* corundum-type In2O3 in R-3c: r²SCAN unit cell volume (hexagonal axes, Z = 6) 384.8 Å³
* In3Ga2P3As2 in Imm2: PET-OMat-S (machine-learned potential) cell volume 506.1 Å³, number of formula units Z 2, volume per atom 25.31 Å³
* CaAgGe in P-62m: SevenNet-l3i5 (machine-learned potential) unit cell volume 198.1 Å³, number of formula units Z 3
* LiAlO2 in I-42d: r2SCAN+U unit cell volume (16 atoms) 161.0 Å³
* La$_2$ScMg in Fm-3m: PBEsol volume of the conventional unit cell 470.4 Å³, number of formula units Z 4, volume per atom 29.40 Å³
* CuSbTeSe in P3m1: HSE06 unit-cell volume 104.7 Å³, number of atoms in the cell 4
* TiZn$_2$Ge in C2/m: PBEsol unit cell volume 115.4 Å³, number of atoms in the cell 8, volume per atom 14.43 Å³
* InCrO$_3$ in Pnma: PBE volume of the unit cell (Z = 4) 215.8 Å³
* K$_2$HgIn$_6$ in P-3m1: r²SCAN unit cell volume 263.2 Å³, number of formula units Z 1, volume per atom 29.25 Å³
* FeNi$_2$ in I4/mmm: MACE-MPA-0 (machine-learned potential) cell volume 67.74 Å³, number of atoms in the cell 6, volume per atom 11.29 Å³
* CdAl$_2$HfO$_6$ in P-3m1: PBE cell volume V 115.0 Å³, number of formula units Z 1
* Co$_4$AgSb$_{12}$ in Im-3: r²SCAN unit-cell volume 752.8 Å³, number of atoms in the cell 34, volume per atom 22.14 Å³
* CdSnCuO$_3$ in P4mm: PBE+D3(BJ) volume of the conventional unit cell (12 atoms) 164.2 Å³
* CoIr$_2$Ge$_4$ in C2/m: PBEsol unit cell volume (14 atoms) 209.1 Å³, volume per atom 14.93 Å³
* Hf6ReW2Pt3 in Cmmm: PBEsol unit cell volume 422.2 Å³, number of formula units Z 2
* ThCr2Si2-type BaRh2As2 in I4/mmm: PBEsol unit cell volume (10 atoms) 208.9 Å³